Simulation summary

Within r2SCAN meta-GGA, Y<sub>3</sub>Mg<sub>2</sub>AgAu<sub>2</sub>In [Amm2, No. 38] (remark: metallic, and in good metals electrons carry most of the heat) is found to have a bulk over shear modulus of 2.45, a longitudinal sound speed of 3.98 km/s, a transverse sound speed of 2.04 km/s, a mean sound speed of 2.29 km/s, a Debye temperature of 240 K and a minimum lattice thermal conductivity of 0.56 W/(m K). Within r2SCAN meta-GGA, CoU2S5 [C2/c] is found to have an elastic constant (C11) of 116 GPa, an elastic constant (C12) of 61.2 GPa, an elastic constant (C13) of 61.5 GPa, an elastic constant (C22) of 88.8 GPa, an elastic constant (C23) of 62.5 GPa and an elastic constant (C33) of 131 GPa. Within r2SCAN + SOC, Cs<sub>2</sub>LiAl<sub>3</sub>F<sub>12</sub> [R-3m, No. 166] is found to have a r2SCAN gap with the coupling of 8.32 eV. Within r2SCAN meta-GGA, Hf<sub>2</sub>Fe<sub>2</sub>RhIrAl<sub>2</sub> [P-4m2, No. 115] is found to have a shear modulus of 124 GPa, a Young's modulus of 311 GPa, a Poisson ratio of 0.25, a density of 11.8 g/cm³, a hydrostatic bulk modulus of 207 GPa and a universal anisotropy index of 0.00. The (001) surface of TiNbC<sub>2</sub> [P4/mmm, No. 123] (TiC termination above NbC and, on the other side, NbC termination above TiC) was studied in r2SCAN meta-GGA, where its mean surface energy equals 1.63 J/m² and its mean tensile surface stress averaged over directions equals 3.4 N/m. Within r2SCAN+rVV10, cubic YPt<sub>3</sub>(100) on top of cubic titanium carbide (100) is found to have a work of separation of 3.20 J/m², a shortest distance across of 2.03 Å and a contact potential of 0.598 eV. Fe<sub>3</sub>Co [Cmmm, No. 65] was studied in r2SCAN + SOC, where its orbital moments (spins along c, Co) equals 0.070 μB and its orbital moments (spins along a, Co) equals 0.069 μB. Ba<sub>3</sub>SiO [Imma, No. 74] was studied in r2SCAN + SOC (remark: The undoped crystal's own electrons and holes change the coefficient by 10 μV/K or more up to 10¹⁸ per cm³ at 300 K, up to 10¹⁹ at 600 K and up to 10²⁰ at 900 K, and the second set's often at heavier doping and lower temperature too. Those values hang on the gap, and on giving electrons and holes the same relaxation time. r2SCAN usually makes a gap too narrow. HSE06 gives these bands a gap of 0.34 eV), where its undoped conductivity over relaxation time (a, 300 K) equals 0.015 ×10¹⁸ per Ω m s, its undoped conductivity over relaxation time (a, 600 K) equals 0.42 ×10¹⁸ per Ω m s, its undoped conductivity over relaxation time (a, 900 K) equals 1.8 ×10¹⁸ per Ω m s, its undoped conductivity over relaxation time (b, 300 K) equals 0.019 ×10¹⁸ per Ω m s, its undoped conductivity over relaxation time (b, 600 K) equals 0.40 ×10¹⁸ per Ω m s and its undoped conductivity over relaxation time (b, 900 K) equals 1.6 ×10¹⁸ per Ω m s. Within r2SCAN+rVV10, HgCd<sub>2</sub>Te<sub>3</sub> [Cmc2<sub>1</sub>, No. 36] is found to have a rms displacement at 298 K (Te, a) of 0.144 Å, a rms displacement at 298 K (Te, b) of 0.145 Å and a rms displacement at 298 K (Te, c) of 0.149 Å. Within r2SCAN with HSE06 band edges, Ge on As's site in MgCuAs [P4/nmm] (in the growth that favours it most) is found to have a formation energy with Fermi level in mid gap of 0.82 eV. amorphous Nb-doped TiO<sub>2</sub> (8 cation % Nb) was studied in r2SCAN+rVV10 (remark: a learned potential made the glass), where its density equals 4.04 g/cm³. Within r2SCAN meta-GGA, SrCaSi<sub>2</sub> [Amm2, No. 38] is found to have a quadrupole coupling size (Ca) of 1.01 MHz and a highest NQR line (Ca) of 0.206 MHz. yttrium dodecaboride in contact with 3C-SiC(110) was studied in r2SCAN with HSE06 band edges (remark: this method failed its lab check), where its electron barrier equals 0.30 eV and its hole barrier equals 1.92 eV. Within r2SCAN meta-GGA, Mg<sub>4</sub>B<sub>6</sub>O<sub>13</sub> [I-43m, No. 217] is found to have a bulk modulus of 183 GPa. Within HSE06 hybrid DFT, Li<sub>3</sub>BiBr<sub>6</sub> [C2, No. 5] is found to have a computed least direct gap of 4.18 eV, a computed band gap with spin-orbit coupling of 3.11 eV and a computed least direct gap with spin-orbit coupling of 3.21 eV. The (31-2) surface of Ag<sub>5</sub>Cd<sub>3</sub> [C2/m, No. 12] was studied in r2SCAN+rVV10, where its work function equals 4.5 eV.